Formula	Space group	Theory	Remark	Elastic constant C13 [GPa]	Elastic constant C33 [GPa]	Elastic constant C44 [GPa]	Largest spin moment on one atom [μB]	Poisson's ratio (Hill average)	Longitudinal speed of sound in a polycrystal [km/s]
intermetallic MnFe₂Pd₃	No. 123	r2SCAN meta-GGA	not the ground state	140.7	231.6	88.73	4.156	0.321	5.141